Computed values

crystal	symmetry	case	theory	remark	result
LaV₀.₂₅Fe₀.₇₅O₃	Pnma	random solid solution	r2SCAN+U	-	mean sizes of spin moments in atomic spheres (Fe) 3.92 μB; mean sizes of spin moments in atomic spheres (V) 1.41 μB
calcium iridium germanide CaIrGe₃	I4mm	-	r2SCAN	-	resistivity at 300 K (a) 38 μΩ cm; resistivity at 300 K (c) 24 μΩ cm
TiZr₂S₂Se₄	P3m1	-	r2SCAN+D3(BJ)	without LO-TO splitting	highest zone-center phonon frequency 334 cm-1
VFe2Cu	I-4m2	-	PBEsol+SOC	doubtful	density of states within about 0.2 eV of the Fermi level 0.804 states/eV per atom; largest spin moment on one atom 2.040 μB; largest orbital moment on one atom, in size 0.048 μB
wurtzite MgTe	P63mc	-	PBEsol	-	lowest optical phonon at the zone centre (negative if imaginary) 36.35 cm⁻¹; mean lattice thermal conductivity at 300 K 8.642 W/(m K); lattice thermal conductivity across the c axis at 300 K 8.250 W/(m K); lattice thermal conductivity along the c axis at 300 K 9.427 W/(m K); mean lattice thermal conductivity at 300 K with a single isotope of each element 8.889 W/(m K)
YRhPO	P4/nmm	-	HSE06	-	density of states within about 0.2 eV of the Fermi level 0.303 states/eV per atom
cobalt manganese nitride Co₃MnN₄	P-43m	-	r2SCAN	-	computed band gap 0.0 eV
neodymium zinc germanide Nd₂Zn₆Ge₃	P-62m	-	linear response in r2SCAN	-	electron-phonon coupling λ 0.23
CaSb2F12	C2	-	r2SCAN+rVV10	-	field gradient Vzz (Ca) -1.04 ×10²¹ V/m²; field gradient's asymmetry (Ca) 0.13; quadrupole coupling size (Ca) 1.03 MHz; highest NQR line (Ca) 0.220 MHz; field gradient Vzz (Sb) 5.35 ×10²¹ V/m²; field gradient's asymmetry (Sb) 0.25
titanium aluminum tantalum carbide TiAlTa₂C₄	P2/m	-	PBEsol	-	formation energy -0.5 eV/atom
magnesium cobalt antimonide MgCoSb₂	P3	-	r2SCAN+rVV10	-	density 5.85 g/cm³; energy above competing phases 133 meV/atom; cohesive energy 3.24 eV/atom; states at Fermi level 0.31 per eV per atom
amorphous Ge73Ga18Ta9 oxide	-	-	r2SCAN+rVV10	a learned potential made the glass	harmonic heat capacity (500 K) 0.561 J/(g K); harmonic heat capacity (600 K) 0.585 J/(g K)
Cs₆OCl₄	R-3c	positive charge carriers (holes)	r2SCAN + spin-orbit coupling	The holes are so heavy that they may hop rather than move in bands, which the calculation assumes	Seebeck coefficient at 900 K (doping 1e+18 per cm³) 820 μV/K; Seebeck coefficient at 900 K (doping 1e+19 per cm³) 622 μV/K; Seebeck coefficient at 900 K (doping 1e+20 per cm³) 423 μV/K; Seebeck coefficient at 900 K (doping 1e+21 per cm³) 219 μV/K
cobalt titanium telluride Co₂TiTe₃	P2₁/m	-	HSE06	-	computed band gap 0.0 eV
BiBO₃	P2₁/c	substitutional Eu on the Bi site (Eu_Bi)	r2SCAN with HSE06 band edges	-	zero phonon line (hole capture at charge -1) 2.46 eV; emission peak if radiative (hole capture at charge -1) 1.79 eV
intermetallic La₂MgAg	P4/mmm	-	r2SCAN	-	states at the Fermi level per eV per atom of its element (La 5d) 1.37; states at the Fermi level per eV per atom of its element (La 4f) 0.099; states at the Fermi level per eV per atom of its element (Ag 4d) 0.086